First-principles data

Q: What does r2SCAN give for K₂Cu₃ScO₆ (R3̄m, No. 166)?
A: The cell volume V (hexagonal axes, 36 atoms) is 578.9 Å³ and the volume per atom is 16.08 Å³.

Q: What does MACE-MPA-0 (machine-learned potential) give for HfPt (P2₁/m, No. 11)?
A: The volume of the unit cell (Z = 2) is 75.59 Å³.

Q: What does HSE06+D3(BJ) give for C₂H₆Se₆ (P2₁/c, No. 14)?
A: The unit-cell volume (Z = 2) is 504.0 Å³ and the volume per atom is 18.00 Å³.

Task: estimate the LDA result for Ca₃CSe (Pm3̄m, No. 221).
Answer: conventional cell volume 112.1 Å³ and number of formula units Z 1

Q: What does LDA give for CdP₂ (R3m, No. 160)?
A: The conventional cell volume (hexagonal axes, 9 atoms) is 180.1 Å³.

Q: What does r2SCAN give for GaAsP₂O₈ (C2, No. 5)?
A: The cell volume V (24 atoms) is 286.1 Å³ and the volume per atom is 11.92 Å³.

Task: estimate the r2SCAN+D3(BJ) result for Zr₃S₂ (I4/mmm, No. 139).
Answer: unit cell volume (10 atoms) 190.9 Å³ and volume per atom 19.09 Å³

Task: estimate the PET-OMat-S (machine-learned potential) result for Ti₂Cu₃Ga (R3̄m, No. 166).
Answer: volume of the unit cell (hexagonal axes, Z = 3) 254.5 Å³

Q: What does r2SCAN+rVV10 give for CeAuSb (P63/mmc)?
A: The unit-cell volume is 312.5 Å³ and the number of atoms in the cell is 12.

Q: What does r2SCAN give for CdMg₅S₅Se (P3m1, No. 156)?
A: The unit-cell volume (Z = 1) is 283.6 Å³.

Q: What does PET-OMAD-S (machine-learned potential) give for Ca₄ZnCu₅In₂ (Amm2, No. 38)?
A: The cell volume is 456.6 Å³ and the number of formula units Z is 2.

Task: estimate the r2SCANh result for cubic Hf₃N₄.
Answer: volume of the conventional unit cell (Z = 4) 300.7 Å³

Task: estimate the r2SCAN result for LiTiCu₄ (F4̄3m, No. 216).
Answer: unit cell volume (Z = 4) 312.7 Å³ and volume per atom 13.03 Å³

Task: estimate the PBEsol result for BaGeP₂S₈ (C2/m, No. 12).
Answer: unit cell volume (24 atoms) 546.9 Å³

Task: estimate the r2SCAN result for Zr2Ni2Cu (Immm).
Answer: unit cell volume (Z = 2) 154.4 Å³

Task: estimate the LDA result for MgNbO₃ (Pm3̄m, No. 221).
Answer: unit cell volume 62.44 Å³ and number of formula units Z 1

Q: What does PBEsol give for AgSnSb (P3m1, No. 156)?
A: The cell volume (Z = 1) is 72.45 Å³ and the volume per atom is 24.15 Å³.

Task: estimate the PBEsol result for Ta₂S₅ (Pmm2, No. 25).
Answer: volume of the conventional unit cell 308.6 Å³ and number of formula units Z 2

Task: estimate the CHGNet 0.3.0 (machine-learned potential) result for rock-salt InN.
Answer: unit cell volume 105.5 Å³ and number of atoms in the cell 8

Task: estimate the PBEsol result for Ti₅MoCo₄ (P4/mmm, No. 123).
Answer: unit-cell volume (10 atoms) 131.7 Å³

Task: estimate the LDA result for hcp Cu.
Answer: volume of the conventional unit cell (2 atoms) 21.76 Å³

Q: What does BEEF-vdW give for MgY2Te4 (R-3m)?
A: The unit-cell volume (hexagonal axes) is 715.9 Å³ and the number of formula units Z is 3.

Q: What does r2SCAN give for BaBTe₃ (P1, No. 1)?
A: The unit-cell volume is 366.0 Å³ and the number of atoms in the cell is 10.

Task: estimate the r2SCAN result for Sc₂TlC (P6₃/mmc, No. 194).
Answer: conventional cell volume 149.2 Å³, number of atoms in the cell 8 and volume per atom 18.65 Å³